{"compound": "InCsS2", "space_group": "R-3m", "method": "PBEsol", "unit cell volume (hexagonal axes, Z = 3) [Å³]": 314.7, "volume per atom [Å³]": 26.23}